Computed values

intermetallic MnPd<sub>9</sub>Zn<sub>2</sub> (space group No. 123) by r²SCAN -> Mn 3d partial density of states at the Fermi level per eV per Mn atom 0.25, Pd 4d partial density of states at the Fermi level per eV per Pd atom 1.04, Zn 3d partial density of states at the Fermi level per eV per Zn atom 0.012